r²SCAN+D4 gives Mg4BiSbAs2O12 [Amm2] (remark: doubtful: the cell and its end members may not have kept one structure) an energy of mixing ΔE_mix (reference states: Mg2BiAsO6 and Mg2SbAsO6, both in space group Cmcm) of -2.349 meV/atom.